yttrium iridium oxide (Y₃IrO₆) [R3̄, No. 148]
functional: r2SCAN
volume of the unit cell (hexagonal axes): 809.4 Å³
number of formula units Z: 6
volume per atom: 13.49 Å³

intermetallic MnRuNiGa [I4̄m2, No. 119]
functional: r2SCAN+rVV10
volume of the unit cell (Z = 2): 101.1 Å³

intermetallic Lu₂NiPd [R3̄m, No. 166]
functional: r2SCAN
volume of the unit cell (hexagonal axes): 451.2 Å³
number of formula units Z: 6

Ba2 F3 N3 Ti2 [Cm, No. 8]
functional: PBE
volume of the unit cell (20 atoms): 303.6 Å³

Cd2 Hg1 S2 Se1 [P3m1, No. 156]
functional: MACE-MPA-0 (machine-learned potential)
volume of the unit cell: 167.2 Å³
number of formula units Z: 1

Bi2O2(SO4) [C2/c]
functional: r2SCAN
volume of the unit cell: 471.6 Å³
number of formula units Z: 4

intermetallic Cu₆GaBi [Pmm2, No. 25]
functional: PBE
volume of the unit cell (8 atoms): 117.7 Å³

C1 Ge1 Si2 [Cm, No. 8]
functional: MACE-MPA-0 (machine-learned potential)
remark: doubtful: it relaxed to a cell whose proportions differ from the given one's by over 8%
volume of the unit cell (16 atoms): 237.7 Å³

intermetallic Ni₂AgGa₂ [P4/mbm, No. 127]
functional: r2SCAN
volume of the unit cell: 132.7 Å³
number of atoms in the cell: 10
volume per atom: 13.27 Å³

Ni [Im3̄m, No. 229]
functional: LDA
volume of the unit cell: 20.17 Å³
number of atoms in the cell: 2
volume per atom: 10.09 Å³

osbornite (TiN)
functional: SCAN
volume of the unit cell: 75.93 Å³
number of formula units Z: 4
volume per atom: 9.492 Å³

AlB3N4 [P-4m2]
functional: r2SCAN
volume of the unit cell: 55.39 Å³
number of formula units Z: 1

intermetallic Ba₂CaZn₁₁ [Immm, No. 71]
functional: PBEsol
volume of the unit cell: 587.5 Å³
number of formula units Z: 2

As1 In2 P1 [Pmn2₁, No. 31]
functional: GFN1-xTB (tight binding)
volume of the unit cell: 218.1 Å³
number of formula units Z: 2

As1 Ga5 N2 Sb2 [C2, No. 5]
functional: MACE-MPA-0 (machine-learned potential)
volume of the unit cell: 401.0 Å³
number of formula units Z: 2
volume per atom: 20.05 Å³

lead vanadium molybdenum selenide (Pb₂VMo₂Se₁₀) [P3̄m1, No. 164]
functional: rVV10
volume of the unit cell (Z = 1): 354.9 Å³
volume per atom: 23.66 Å³